Q: What does DFT (PBE) give for AlHfC2 in P4/mmm, tetragonal?
A: The unit cell volume is 46.14 Å³ and the number of atoms in the cell is 4.

Q: What does r2SCAN+rVV10 give for TiPtF6 in C2/m, monoclinic?
A: The volume of the unit cell is 213.6 Å³ and the number of atoms in the cell is 16.

Task: estimate the DFT (PBEsol) result for GaHg3Ba4 in Pmm2, orthorhombic.
Answer: unit cell volume 281.8 Å³ and number of formula units Z 1

Q: What does DFT (PBEsol) give for KH2OCl3 in Pc, monoclinic?
A: The volume of the conventional unit cell (Z = 2) is 290.8 Å³.

Task: estimate the r2SCAN+rVV10 result for Al3Co2Sr in P6/mmm, hexagonal.
Answer: cell volume V 100.1 Å³, number of formula units Z 1 and volume per atom 16.69 Å³

Task: estimate the DFT (r2SCAN) result for ErTa3O9 in P21/m.
Answer: cell volume 317.5 Å³ and number of atoms in the cell 26

Q: What does rev-vdW-DF2 give for Mo in Fm-3m?
A: The cell volume V (4 atoms) is 63.08 Å³.

Task: estimate the DFT (PBEsol) result for HfRu2Ge in P4/mmm.
Answer: conventional cell volume (Z = 1) 59.16 Å³ and volume per atom 14.79 Å³

Task: estimate the EAM (force field) result for WCu3 in Immm.
Answer: unit-cell volume (8 atoms) 106.5 Å³

Q: What does SevenNet-l3i5 (machine-learned potential) give for TiFe2PbO6 in R3, rhombohedral?
A: The unit cell volume (hexagonal axes, Z = 3) is 359.5 Å³ and the volume per atom is 11.98 Å³.

Task: estimate the MACE-MPA-0 (machine-learned potential) result for B2 LuMg in Pm-3m, cubic.
Answer: conventional cell volume (Z = 1) 52.02 Å³

Task: estimate the DFT (PBEsol) result for Pd2B in C2/m, monoclinic.
Answer: unit cell volume (Z = 4) 140.8 Å³ and volume per atom 11.74 Å³

Task: estimate the hybrid DFT (HSE06) result for NbP in Pnma.
Answer: unit cell volume 128.3 Å³, number of atoms in the cell 8 and volume per atom 16.03 Å³

Task: estimate the hybrid DFT (HSE06) result for Sn2V2Y in I4/mmm, tetragonal.
Answer: cell volume V 204.6 Å³ and number of atoms in the cell 10

Task: estimate the DFT (PBE) result for Na6CO in P-6m2, hexagonal.
Answer: cell volume V (8 atoms) 147.7 Å³

Q: What does DFT-LDA give for Zn2SrAs2 in P-3m1, trigonal?
A: The conventional cell volume (5 atoms) is 106.1 Å³.